formula & space group & system & method & calculated energy band gap [eV] \\
\hline
triclinic ZnScGaSe$_2$STe & P1, #1 & - & HSE06 & 2.51 \\
monoclinic PbFe$_4$O$_7$ & C2/c, #15 & - & HSE06 & 3.82 \\
tetragonal Ag$_2$MgGeS$_4$ & I-4, #82 & - & an optimally tuned hybrid with spin-orbit coupling & 2.92 \\
tetragonal BaPt$_2$P & I4$_1$/amd, #141 & (110) in-plane biaxial strain of +4.5%, no out-of-plane cell relaxation & r2SCAN & 0.00 \\
triclinic C$_4$N$_5$S$_3$ & P-1, #2 & 2 GPa & r2SCAN & 0.00 \\
niningerite (MgS) & - & - & DD-r2SCANH & 4.68 \\
trigonal HfPt$_2$SSe$_5$ & P3m1, #156 & - & N12-SX & 0.68 \\
orthorhombic Rb$_2$LiTiF$_6$ & Immm, #71 & - & HSE06 & 3.22 \\
Pt5Cu7 & Cm & -1.5% biaxial strain in the (001) plane & r2SCAN & 0.00 \\
monoclinic Rb$_3$LaCe$_2$Se$_6$ & C2/m, #12 & - & r2SCAN+rVV10 & 1.06 \\
orthorhombic AlOCl & Pca2$_1$, #29 & - & r2SCAN+D3(BJ) & 4.84 \\
rhombohedral MgHg$_6$Te$_7$ & R3m, #160 & -0.8% [0001] uniaxial strain & HISS & 0.51 \\